Calculated properties

crystal  symmetry  system  theory  result
Li2NiO2  Immm  -  r²SCAN+U  formation energy from the elements -1.7 eV per atom
triclinic C12H8N2NaO8P  P-1, #2  -  r²SCAN+rVV10  monolayer thickness excluding van der Waals radii 10.14 angstrom; basal spacing of the crystal 9.97 angstrom; shortest distance between atoms in adjacent layers 2.29 angstrom
monoclinic Mg6Y3Ca  P2_1/m, #11  -  r2SCAN  4d orbital population per Y atom (occupied states) 2.6; barycentre of the filled part of the Y 4d band referenced to the Fermi energy -1.12 eV
tetragonal Sn3AlCu4La2  P-4m2, #115  neutral point defect Va(Cu) (site 2 of 3), 30-atom cell  optB88-vdW  N(E) within ~0.4 eV of E_F 0.448 states/eV per atom